{"formula": "La6Al2NO", "sg": "Fm-3m", "xc": "LDA", "conventional cell volume [Å³]": 975.4, "number of atoms in the cell": 40}
{"formula": "NiRhF6", "sg": "#147", "xc": "r2SCAN", "conventional cell volume [Å³]": 272.0, "number of formula units Z": 3}
{"formula": "SrPtCuGa2", "sg": "#129", "xc": "PET-MAD-S 1.6 (machine-learned potential)", "conventional cell volume [Å³]": 193.8, "number of formula units Z": 2}
{"formula": "half-Heusler ErAuSn", "sg": "#216", "xc": "r2SCAN", "conventional cell volume [Å³]": 292.6, "number of atoms in the cell": 12, "volume per atom [Å³]": 24.38}
{"formula": "MgTiPd2", "sg": "#225", "xc": "rSCAN", "conventional cell volume [Å³]": 250.1, "number of formula units Z": 4}
{"formula": "SrPbTi2O6", "sg": "#123", "xc": "SevenNet-0 (machine-learned potential)", "conventional cell volume [Å³]": 123.9, "number of atoms in the cell": 10, "volume per atom [Å³]": 12.39}
{"formula": "InGa2TiSb4", "sg": "#25", "xc": "PBEsol", "conventional cell volume [Å³]": 244.5, "number of formula units Z": 1}
{"formula": "Fe2Pt3Co3", "sg": "P-4m2", "xc": "PET-OMat-S (machine-learned potential)", "conventional cell volume (Z = 1) [Å³]": 103.7}